DFT results

cubic TaCu2Al (Fm-3m) by EAM (force field) => unit-cell volume 228.2 Å³, number of atoms in the cell 16
Y4Pd2Zn (R-3m) by r2SCAN => unit-cell volume (hexagonal axes) 510.1 Å³, number of atoms in the cell 21